Simulation summary

| crystal | symmetry | functional | result |
|---|---|---|---|
| triclinic Li5NbSi2O9 | P1 | r²SCAN | calculated band gap 5.20 eV |
| triclinic HgSbS3 | P-1 | r2SCAN+rVV10 | density 5.70 g/cm³; energy above competing phases 67 meV/atom; cohesive energy 2.73 eV/atom |